Pb3CdSe4 (space group C2/m, #12) | GGA-PBE | volume of the unit cell: 458.3 Å³ | number of atoms in the cell: 16 | volume per atom: 28.64 Å³
ScMoO4F (space group C2/m, #12) | GGA-PBEsol | volume of the unit cell (28 atoms): 477.2 Å³
Rb2KF3 (space group C2/c, #15) | r2SCAN meta-GGA | volume of the unit cell (24 atoms): 508.8 Å³
Cr3Sn (space group Pm-3n, #223) | r2SCAN meta-GGA | volume of the unit cell (Z = 2): 107.6 Å³ | volume per atom: 13.46 Å³